Calculated properties

r2SCAN predicts that CaIn4 [Imma] has a cohesive energy (E_coh) of 2.66 eV/atom, a N(EF) of 0.44 per eV per atom, a γ_band of 5.15 mJ/(mol K²) and a ρ of 6.37 g/cm^3.

r2SCAN predicts that Rh₄CoCr₃ [No. 139] has a cohesive energy (E_coh) of 4.73 eV/atom, a N(EF) of 0.83 per eV per atom, a γ_band of 15.60 mJ/(mol K²) and a ρ of 9.81 g/cm^3.